Simulation summary

Calculations on monoclinic C₁₈H₁₂CoN₂S₂ (P2₁/c, No. 14) with HSE06 hybrid DFT yield a calculated min. direct gap of 2.05 eV. With r2SCAN+rVV10, we obtain for monoclinic C₄H₃N₅ (P2₁/c, No. 14) a m_n* at 28° to the bc-plane normal of 3.0 mₑ, an electron effective mass along a direction 3° from [101̄] of 14 mₑ and a m_e*[010] of 15 mₑ. With r2SCAN with HSE06 band edges, we obtain for a missing bismuth atom (VBi) in monoclinic BiTeO₄ (C2, No. 5) (Wyckoff position 4c at (0.23, 0.51, 0.1), growth conditions giving the defect its lowest formation energy) (remark: further charges may be stable) a defect formation energy ΔH_D,q (q = +3, E_F = E_V) of 3.68 eV, a defect formation energy ΔH_D,q (q = +1, E_F = E_V) of 3.53 eV, a defect formation energy ΔH_D,q (q = 0, E_F = E_V) of 5.05 eV and a defect formation energy ΔH_D,q (q = -1, E_F = E_V) of 6.60 eV. With r2SCAN+rVV10, we obtain for monoclinic NaPb₂LaBr₈ (P2/m, No. 10) a calculated E_g of 3.5 eV. Calculations on orthorhombic MnAlGeO₅ (Pnnm, No. 58) with r2SCAN meta-GGA yield a mean-field ordering temperature of 281 K and a minimum spin-wave velocity of 7.6 km/s. Calculations on orthorhombic YRh₃O₆ (Cmmm, No. 65) with r2SCAN meta-GGA yield an Y 4d PDOS at E_F (states/eV/Y atom) of 0.022, a Rh 4d PDOS at E_F (states/eV/Rh atom) of 0.56 and an O 2p PDOS at E_F (states/eV/O atom) of 0.14. With r2SCAN meta-GGA, we obtain for tetragonal Pt₉Cu₂Zn (P4/mmm, No. 123) a Pt 5d PDOS at E_F (states/eV/Pt atom) of 0.80, a Cu 3d PDOS at E_F (states/eV/Cu atom) of 0.25 and a Zn 3d PDOS at E_F (states/eV/Zn atom) of 0.007. With r2SCAN+rVV10, we obtain for monoclinic SrCu₂F₈ (C2/m, No. 12) a G of 9.5 GPa, a tensile modulus of 25.4 GPa, a Poisson's ratio σ of 0.34, a calculated density of 4.04 g/cm^3, an inverse volume compressibility of 8.8 GPa and a universal anisotropy of 17. Calculations on B2 RuAl (Pm-3m) with DFT (PBE) yield a K_0 of 205 GPa. When RuAl (Pm-3m) is measured, the bulk modulus is 208 GPa. With r2SCAN meta-GGA, we obtain for tetragonal Mg₅AgGa₄ (P4/mmm, No. 123) a C11 of 59.3 GPa, a C12 of 57.3 GPa, a C13 of 52.7 GPa, a C33 of 64.8 GPa, a C44 of 30.1 GPa and a C66 of 29.6 GPa. Calculations on amorphous Zr69Nb21Ge5Te5 oxide with r2SCAN+rVV10 (remark: a learned potential made the glass) yield a harmonic vibrational heat capacity per unit mass at 500 K of 0.546 J/(g K) and a harmonic vibrational heat capacity per unit mass at 600 K of 0.564 J/(g K). With r2SCAN meta-GGA, we obtain for tetragonal HfPdGa₂ (P4/mmm, No. 123) a volume per atom of 16 Å³ per atom. With r2SCAN meta-GGA, we obtain for HZO (P1̄, No. 2) a thermal expansion coefficient along the a axis at 300 K of 5.6 ppm/°C, a coefficient of linear thermal expansion (CLTE) parallel to b at 300 K of 1.7 ppm/°C and a linear thermal expansion coefficient along the c axis at 300 K of 9.7 ppm/°C. With HSE06 hybrid DFT, we obtain for interstitial H in Ca3Al2Si3O12 (Ia-3d) a (+1/−1) transition level above the valence band of 4.72 eV and a (+1/−1) transition level below the conduction band of 2.35 eV. With r2SCAN meta-GGA, we obtain for FeNiSb4 (P2/m) an unscreened plasma frequency of 3.17 eV, a root-mean-square Fermi velocity of 5.89 ×10⁵ m/s, a ρλ of 30.8 ×10⁻¹⁶ Ω m², a lowest Drude plasma frequency of 1.45 eV, a Drude plasma energy (maximum over directions) of 4.93 eV and a ρλ product along the best axis of 13.8 ×10⁻¹⁶ Ω m². With r2SCAN meta-GGA, we obtain for CdZnGe2Sb4 (I-4) (on the lattice of CdZnSn2Sb4) a min. optical phonon freq. at Γ (imag. as negative) of 50.81 cm^-1.